Calculated properties

| formula | symmetry | case | method | result |
|---|---|---|---|---|
| Cr2Pd8Si | Immm | - | r²SCAN | net magnetic moment μ 0.00 μB per atom |
| MnGaNbO6 | P4_2nm | T/K = 300 | r2SCAN+U | frequency at which the normalised accumulated lattice thermal conductivity for 100 nm crystallites reaches 50% 114 cm⁻¹; frequency at which the normalised accumulated lattice thermal conductivity for 100 nm crystallites reaches 90% 275 cm⁻¹ |